We ran GGA-PBEsol on Mn3FeNi2 [P4/mmm] (+1.5% biaxial strain in the (110) plane) and found that its lowest q = 0 optical phonon frequency ν_opt (minus sign if imaginary) is 136.5 cm-1. When CaAgSb2 (calcium silver antimonide) [No. 129] is calculated with r²SCAN+rVV10, the optical dielectric constant (real part, 633 nm) is -7.3 and the imaginary dielectric function ε2(633 nm) is 3.9. When Fe_Zn in monoclinic strontium zinc tungstate (under the most favorable growth conditions for the defect) is calculated with r²SCAN with HSE06 band edges (remark: further charges may be stable; The perfect crystal gains by a distortion that a defect or a carrier set off in another calculation, so it is probably unstable at 0 K, and these numbers are for the undistorted form), the defect formation energy with EF halfway between the VBM and CBM is -0.75 eV. When intermetallic Ta2CoIrSn2 [No. 6] is calculated with r²SCAN, the number of electrons in occupied 5s states per Sn atom is 1.3, the occupied Sn 5s band center relative to the valence band maximum is -7.88 eV, the number of electrons in occupied 5p states per Sn atom is 3.0 and the occupied Sn 5p band center relative to the valence band maximum is -2.95 eV. We ran r²SCAN on intermetallic YAlSn [No. 63] and found that its bulk modulus B is 72 GPa. When SmCrB4 (samarium chromium boride) [No. 55] is calculated with r²SCAN, the density of states at the Fermi energy is 0.050 per eV per atom. We ran r²SCAN+U on Cu2Co3O8 (copper cobalt oxide) [No. 2] and found that its elastic tensor component C11 is 403 GPa, its elastic tensor component C12 is 141 GPa, its elastic tensor component C13 is 140 GPa, its elastic tensor component C22 is 281 GPa, its elastic tensor component C23 is 134 GPa and its elastic tensor component C33 is 388 GPa. We ran HSE on ordered Cd0.8Zn0.2Te [No. 82] and found that its theoretical direct gap Eg^dir is 1.69 eV and its theoretical band gap with SOC is 1.39 eV. Experiment gives Cd0.8Zn0.2Te (alloy, F-43m) an optical gap of 1.57 eV (300 K, transmission cut-on energy, optical transmission).